DFT results

With HSE06, we obtain for SrCaMgP2 [Cmc21] a total magnetic moment of 0.00 μB/formula unit.

With r2SCAN, we obtain for L10 VIr [P4/mmm] a net magnetic moment of 0.00 μB per formula unit.

Calculations on Mg₃₂CrV₇O₄₀ [P4/m] with r²SCAN+U (remark: the magnetic order is undecided) yield a total spin moment per formula unit of 1.00 μB.

Calculations on Ca₇TiSn₄Se₁₆ [C2/m] with r2SCAN yield a magnetic moment per formula unit of 0.00 μB.

With LDA, we obtain for full-Heusler MnCo₂Ge a net magnetic moment of 5.0 μB per formula unit.

Calculations on BaSrIr [F4̄3m] with r²SCAN+rVV10 yield a net magnetic moment of 0.00 μB per formula unit.

With r2SCAN, we obtain for SrMg₅Ge₃ [P4/nmm] a magnetic moment per formula unit of 0.00 μB.

With r2SCAN, we obtain for Fe₃Co₃Ni₂ [P4mm] a net magnetic moment of 15.46 μB per formula unit.